r2SCAN shifted to the HSE06 gap with spin–orbit coupling gives the Ba-Au-Bi compound Ba2AuBi (Fm-3m, cubic) an α_dir(589 nm) of 54 per μm and an ideal solar cell efficiency η (thickness L = 0.5 μm, direct absorption) of 13.8 %.